{"compound": "Pt6SnZr", "space_group": "P4/mmm", "method": "r²SCAN", "calculated band gap with spin-orbit coupling [eV]": 0.00}
{"compound": "L21 AlMnRh2", "method": "PET-OMat-S (machine-learned potential)", "remark": "without LO-TO splitting", "highest zone-center phonon [cm⁻¹]": 295}
{"compound": "IF5 (iodine pentafluoride)", "space_group": "Cmc21", "method": "OFR2", "remark": "doubtful", "hole mass (harmonic mean over directions) [m_e]": 2.140}
{"compound": "HfO2(100) (Pca21)/TaON(100) (P21/c) stack", "method": "r2SCAN+rVV10", "work of separation [J/m²]": 3.25, "shortest distance across [Å]": 2.02, "interface dipole [eV]": -0.381}
{"compound": "CoGeMnRh", "space_group": "F-43m", "system": "Zn_Rh, 1 in every 8 substituted", "method": "r²SCAN", "substitution energy [eV]": 1.9}
{"compound": "HoI6InTl2", "space_group": "R3", "method": "r2SCAN+rVV10 shifted to the HSE06 gap", "refractive index at 589 nm (across c)": 2.39, "refractive index at 589 nm (along c)": 2.30}
{"compound": "K3LiSe2", "space_group": "Ibam", "method": "r2SCAN+rVV10", "electron density of states mass [m_e]": 0.32, "effective density of conduction states at 300 K [per cm³]": 4.6e+18, "distance to the next conduction band [eV]": 1.24, "hole mass [m_e]": 4.4, "hole density of states mass [m_e]": 9.8, "effective density of valence states at 300 K [per cm³]": 7.7e+20}
{"compound": "fergusonite holmium niobate", "system": "holes", "method": "r2SCAN+SOC", "Seebeck coefficient at 600 K (doping 1e+18 per cm³) [μV/K]": 743, "Seebeck coefficient at 600 K (doping 1e+19 per cm³) [μV/K]": 545, "Seebeck coefficient at 600 K (doping 1e+20 per cm³) [μV/K]": 350, "Seebeck coefficient at 600 K (doping 1e+21 per cm³) [μV/K]": 174}
{"compound": "Ta2O5", "space_group": "C2/m", "system": "+1.6% uniaxial strain along [001]", "method": "r²SCAN", "remark": "doubtful: it relaxed to a cell whose proportions differ from the given one's by over 8%", "hole mass (harmonic mean over directions) [m_e]": 1.277, "energy relative to the unstrained cell [meV/atom]": -0.070, "uniaxial stress, positive in tension [GPa]": 0.113}
{"compound": "FePt6Y", "space_group": "P4/mmm", "method": "r2SCAN+SOC", "magnetic anisotropy constant [MJ/m³]": -4.58, "magnetic anisotropy energy [meV per magnetic atom]": -3.7, "spin magnetisation [T]": 0.47}
{"compound": "C7Y4(010)", "space_group": "P21/c", "system": "Y-terminated, with Y and C beneath", "method": "r²SCAN", "calculated gap at face [eV]": 0.00}
{"compound": "Sr2ZnP", "space_group": "Amm2", "method": "r2SCAN+rVV10", "states at the Fermi level per eV per atom of its element (Sr 4d)": 0.41, "states at the Fermi level per eV per atom of its element (Zn 3d)": 0.005, "states at the Fermi level per eV per atom of its element (P 3p)": 0.047}
{"compound": "GeSe6Ti", "space_group": "C2/m", "method": "r2SCAN+rVV10 shifted to the HSE06 gap", "calculated onset above band gap [eV]": 0.11, "onset of direct absorption at 10 per μm [eV]": 1.51, "direct absorption at 589 nm [per μm]": 41, "efficiency of an ideal solar cell 0.5 μm thick by direct absorption [%]": 27.1}
{"compound": "Al3Ga5N8", "space_group": "P3m1", "method": "PBEsol", "remark": "without LO-TO splitting", "highest zone-center phonon [cm⁻¹]": 820}
{"compound": "Sb2Se3(100) (Pnma)/PbS(100) (Fm-3m) heterojunction", "method": "r2SCAN+rVV10 with HSE06 band edges", "valence offset (film less substrate) [eV]": -1.03}
{"compound": "ZrFeAs", "space_group": "I4/mmm", "method": "r²SCAN", "nearest neighbours (Fe–As) [Å]": 2.58, "nearest neighbours (Zr–As) [Å]": 2.73}